Calculated properties

Cu<sub>2</sub>Mg<sub>2</sub>ZnO<sub>5</sub> (space group C2/m) by r²SCAN → G 76 GPa, Young's modulus 196 GPa
Mg<sub>2</sub>SiO<sub>4</sub> (space group P-3m1), hydrogen interstitial by HSE → transition level ε(+1/-1) measured from the VBM 4.79 eV, transition level ε(+1/-1) measured down from the CBM 1.88 eV
ordered K<sub>0.5</sub>Li<sub>0.5</sub>F (space group P4/nmm) by r²SCAN → m<sub>n</sub>* parallel to the (001) plane 0.59 m_e, electron effective mass m<sub>e</sub>* along the c direction 0.71 m_e
Cs3Sb2I9 (space group P-3m1) by PBE0 → ΔE<sub>f</sub> -1.00 eV per atom
ScTi<sub>5</sub> (space group P-62m) by r²SCAN → DOS(E<sub>F</sub>) 0.80 per eV per atom
SrPd2Al (space group P63/mmc) by r²SCAN → absorption cross section per unit volume of a small sphere in water from 400 to 700 nm 33 μm²/μm³, absorption cross section per unit volume of a small sphere in water from 700 to 1350 nm 5.7 μm²/μm³
Fe8Ni (space group I4/mmm) by r²SCAN → DOS(E<sub>F</sub>) 0.41 per eV per atom
spinel Mg<sub>2</sub>GeO<sub>4</sub> by r²SCAN → energy separation between the two highest valence bands 0.00 eV
α-LiAlH4 (space group P21/c) by r²SCAN → m<sub>e</sub>* along b 0.42 m_e, electron effective mass at 26° from [101] 0.63 m_e, electron effective mass at 3° from [10−1] 1.3 m_e
La<sub>2</sub>Sr<sub>2</sub>Zn (space group Fmmm) by SevenNet-l3i5 (machine-learned potential) → volume per atom 39.3 Å³ per atom
GeNb3(PO4)6 (space group R3) by r²SCAN → total magnetic moment per atom 0.03 μB per atom
SmAlO3 (space group Pnma) by r²SCAN → Fröhlich α (electrons) 2.44, conduction-band polaron binding energy 187 meV, polaron mass for electrons 1.4 m_e, effective LO phonon energy ħω_LO 74 meV
Mo<sub>2</sub>O<sub>3</sub>(PO<sub>4</sub>)<sub>2</sub> (space group P2<sub>1</sub>/m) by r²SCAN + spin-orbit coupling → valence-band spin-splitting energy 0.00 meV, coefficient α of the SOC-induced valence-band spin splitting 0.00 eV Å, conduction band spin-splitting energy 0.00 meV, CB spin-splitting coefficient α 0.00 eV Å
Ru<sub>3</sub>P<sub>4</sub> (space group C2/m) by r²SCAN+rVV10 → ΔE<sub>f</sub> -0.60 eV per atom
RbSmCdCl6 (space group P-31c) by r²SCAN+rVV10 (remark: 4f levels left out) → energy above the ground-state hull 55 meV/atom, density 3.23 g/cc
LiHP<sub>2</sub>O<sub>6</sub> (space group C2/c) by r²SCAN → average Bader charge of Li 0.92 e, average Bader charge of H 0.69 e, average Bader charge of P 3.88 e, average Bader charge of O -1.56 e
Li<sub>6</sub>CdPb (space group R-3m) by r²SCAN → bare Drude plasma energy 5.20 eV, unscreened plasma energy (minimum over polarisation directions) 4.57 eV, lowest plasmon frequency 8.92 eV, −Re(ε)/Im(ε) at a wavelength of 633 nm 1.6, total solar absorptance of an opaque surface 31 %, daylight transmittance of a 10 nm film 60 %
Ba<sub>6</sub>AsSe<sub>2</sub>I<sub>3</sub> (space group C2/m) by r²SCAN+rVV10 → volume per atom 39.3 Å³ per atom
YBi2O4Se (space group P4/mmm) by r²SCAN → principal EFG component V<sub>zz</sub> at the Y site -2.50 ×10²¹ V/m², EFG asymmetry parameter η at the Y site 0.00, principal EFG component V<sub>zz</sub> at the Bi site -22.3 ×10²¹ V/m², EFG asymmetry parameter η at the Bi site 0.00, magnitude of e²qQ/h at the Bi site 227 MHz, frequency of the uppermost Bi NQR line 37.9 MHz
ordered Ga<sub>0.2</sub>Al<sub>0.8</sub> (space group R-3m) by r²SCAN → Ga 4s orbital occupancy per atom 1.2, occupied Ga 4s band center relative to the Fermi level -5.63 eV, Ga 4p orbital occupancy per atom 2.0, occupied Ga 4p band center relative to the Fermi level -4.64 eV, Al 3p orbital occupancy per atom 2.0, occupied Al 3p band center relative to the Fermi level -4.58 eV
(10-11)-oriented TiRuAs surface (space group P-62m) by r²SCAN+rVV10 → workfunction 4.12 eV
ZnBe<sub>2</sub>Se<sub>3</sub> (space group Cc), antisite zinc on the selenium sublattice, Wyckoff position 4a (0.1, 0.42, 0.37) by HSE (remark: further charges may be stable) → transition level ε(-1/-2) measured from the VBM 3.41 eV, transition level ε(-1/-2) measured down from the CBM 0.12 eV
(001)-oriented K<sub>2</sub>Y<sub>4</sub>Cu<sub>4</sub>Se<sub>9</sub> surface (space group C2/m), terminated by Se over Y, from the bulk band edges by r²SCAN → surface electron affinity (EA) 4.11 eV
WReTe<sub>4</sub> (space group Pmmn) by r²SCAN+rVV10 → computed energy band gap 0.00 eV
TiV5C4 (space group C2/m) by r²SCAN → worst-axis resistivity scaling figure of merit ρ<sub>0</sub> × λ 22.9 ×10⁻¹⁶ Ω m², spin polarization of the current -15 %
HfNiGa (space group P-62m), (10-10) surface, ending in half a plane of HfNiGa over Ga by r²SCAN → workfunction 4.26 eV
Na<sub>2</sub>UN<sub>3</sub> (space group C2/m) by r²SCAN shifted to the HSE06 gap → computed E<sub>onset</sub> − E<sub>g</sub> 0.10 eV, direct absorption onset at α = 10 μm⁻¹ 1.28 eV, theoretical maximum power conversion efficiency of a 0.5 μm thick solar cell from direct absorption 28.2 %
La<sub>2</sub>Au<sub>4</sub>AgGe<sub>3</sub> (space group P-4m2), neutral antisite silver on the gold sublattice (site 3 of 3), 30-atom simulation cell by r²SCAN → electronic density of states near the Fermi level (within about 0.4 eV) 0.404 states/eV per atom
CsNpSe<sub>3</sub> (space group Pm-3m) by HSE → computed single-spin-channel band gap 3.06 eV
Sc<sub>3</sub>InN (111) [Pm-3m] deposited on 6H SiC (0001)B by r²SCAN+rVV10 → minimum interfacial distance 1.91 Å, interface dipole potential -0.21 eV
Cs<sub>3</sub>LaY<sub>2</sub>S<sub>6</sub> (space group C2/m) by r²SCAN+rVV10 → bulk elastic modulus 45 GPa
LaAlO<sub>3</sub> (11-20) [R-3c]/Te (10-10) [P3<sub>1</sub>21] by r²SCAN+rVV10 with HSE06 band edges → valence-band edge of LaAlO<sub>3</sub> above that of Te -2.70 eV, conduction-band edge of LaAlO<sub>3</sub> above that of Te 2.13 eV